Computed values

- Ag2Ti4O9 (space group C2/m), hydrogen interstitial (H_i), atomic chemical potentials pinned by the products of host decomposition: r²SCAN with HSE06 band edges formation energy in the +1 charge state with the Fermi level at the valence band maximum -0.72 eV, formation energy in the 0 charge state with the Fermi level at the valence band maximum 1.82 eV, formation energy in the -1 charge state with the Fermi level at the valence band maximum 4.47 eV